Calculated properties

monoclinic Zr2CO (C2/c); r²SCAN; K_0: 212 GPa
tetragonal NiRh4Pd intermetallic (P4/mmm); r²SCAN; unscreened Drude plasma energy: 6.52 eV; smallest principal Drude plasma energy ħω_p: 5.72 eV; lowest plasmon energy: 8.58 eV; −ε_1/ε_2 at 633 nm: 0.97; solar-weighted absorptance of an optically thick sample: 20 %; T_vis of a 10 nm film: 13 %
monoclinic CoRuO4 (cobalt ruthenium oxide) (P2_1/c); r²SCAN+U; average net Bader charge per Co atom: 1.76 e; average net Bader charge per Ru atom: 2.18 e; average net Bader charge per O atom: -0.98 e
orthorhombic Ba3Zn2In3 intermetallic (Cmcm); r²SCAN; 450 nm reflectance: 53 %; 550 nm reflectance: 52 %; 633 nm reflectance: 50 %; 650 nm reflectance: 49 %
tetragonal AlCu2GeS4 (I-42m); r²SCAN; number of electrons in occupied 3d states per Cu atom: 9.7; copper 3d band centre (filled states only, Fermi level at zero): -2.39 eV; number of electrons in occupied 3p states per Al atom: 1.6; number of electrons in occupied 4s states per Ge atom: 1.7; germanium 4s band centre (filled states only, Fermi level at zero): -8.18 eV; number of electrons in occupied 4p states per Ge atom: 1.9
monoclinic HfTi5C3 (hafnium titanium carbide) (C2/m); r²SCAN; ħω_p: 3.28 eV; v_F,rms: 3.06 ×10⁵ m/s; electrical resistivity times electron MFP: 15.1 ×10⁻¹⁶ Ω m²; ħω_p,min: 2.94 eV; maximum plasma energy ħω_p: 3.53 eV; ρ × λ (best axis): 12.7 ×10⁻¹⁶ Ω m²
Ga2SeTe2 (Cc), P substituting for Se, 1 in 6; TM; computed energy separation between the highest filled and lowest empty states: 0.381 eV
antiperovskite Mg3NAs (Pm-3m), at 5 GPa; GGA-PBEsol; lowest q = 0 optical phonon frequency ν_opt (minus sign if imaginary): 161.5 cm⁻¹
hexagonal AlB2 (aluminum boride) (P6/mmm); PET-MAD-S 1.6 (machine-learned potential); V/N: 8.4 Å3/atom
tetragonal MnFe2Al intermetallic (P4/mmm), in the unit cell of MnFe2Ga; GGA-PBEsol; near-Fermi-level density of states (DOS, window half-width ≈ 0.2 eV): 0.856 states/eV per atom; avg. Fermi velocity v_F: 2.833 10⁵ m/s; spin polarization near the Fermi level: 10.20 %; largest local magnetic moment (spin contribution): 2.139 μB; magneto-crystalline anisotropy energy per atom (positive values indicate an easy axis): -0.016 meV atom⁻¹; MAE density (easy axis if positive): -0.218 MJ/m³
α-CaAlF5 (C2/c), interstitial H, in the growth that favours it most; r²SCAN with HSE06 band edges; defect formation energy of the +1 charge state for E_F at the valence band edge: -3.26 eV; defect formation energy of the 0 charge state for E_F at the valence band edge: 3.40 eV; defect formation energy of the -1 charge state for E_F at the valence band edge: 9.61 eV
monoclinic Ge2SbS3 (P2_1/m); r²SCAN+rVV10; 450 nm reflectance: 38 %; 550 nm reflectance: 35 %; 633 nm reflectance: 31 %; 650 nm reflectance: 31 %
monoclinic Cs3Fe2I8 (cesium iron iodide) (C2/m); r²SCAN+U+rVV10; Fe-3d N(E_F) per eV per Fe atom: 0.65; I-5p N(E_F) per eV per I atom: 0.15
Al5Sb3Te3 (Pmm2); r²SCAN+rVV10; shear modulus: 23 GPa; Young's modulus E: 59 GPa
tetragonal CuIn5 intermetallic (I4/mcm); r²SCAN; C_abs/V of a small sphere in water (400–700 nm): 5.3 μm²/μm³; C_abs/V of a small sphere in water (700–1350 nm): 1.3 μm²/μm³
SrTa4O8 (R3m); r²SCAN; −ε_1/ε_2 at 555 nm: 0.23; reflectivity at 555 nm: 41 %; absolute reflectance anisotropy between polarizations at 555 nm: 43 points
trigonal IrLaSbO6 (11-20) surface (P312), 10.6 Å thin film; r²SCAN; E_vac − E_CBM: 5.23 eV
cubic VPd3 intermetallic (Pm-3m), +2.4% (111) biaxial strain; r²SCAN+rVV10 (remark: not the ground state); computed band-gap energy: 0.00 eV
triclinic TeSe (P1); r²SCAN+rVV10; frequency of the highest phonon mode: 209 cm⁻¹; centroid of the phonon DOS: 108 cm⁻¹; T_D derived from the average phonon frequency: 207 K; widest phononic band gap: 13 cm⁻¹; vibrational zero-point energy: 20.1 meV atom⁻¹; c_V(298 K): 0.235 kJ/(kg K)
orthorhombic ZnCd2SSe2 (Cmc2_1), uniaxial strain ∥ [100]: -1.2%; HSE; computed band-gap energy: 1.96 eV
tetragonal MnCo5Ga2 intermetallic (I4/mmm); r²SCAN+DMFT at 600 K with a fixed double counting; magnetic-ion PDOS normalized to the total DOS at the poorer DMFT gap edge (0 when the gap is absent or determined by a wide band): 0.00 %; mean persistent Mn moment (DMFT): 3.22 μB
monoclinic MgCaSi2O6 (C2/c), silicon-on-magnesium antisite; r²SCAN with HSE06 band edges (remark: further charges may be stable); N_unpaired (q = +2): 0.00; N_unpaired (q = +1): 1; N_unpaired (q = 0): 0.00
NbS2Cl2 (C2/m), on the r2SCAN+rVV10 structure; an optimally tuned hybrid with spin-orbit coupling; computed minimum direct energy gap: 2.59 eV
monoclinic MgCuOF2 (P2/m); r²SCAN; largest atomic magnetic moment: 0.61 μB; spontaneous magnetization: 0.00 T; FM stabilisation energy against the most favourable competing order: -25 meV per magnetic atom